Calculated properties

Calculations on VSrSiO5 (#15) with PBE+U (remark: other calculations of this phase find no net moment) yield a net moment of 1.00 μB/formula unit.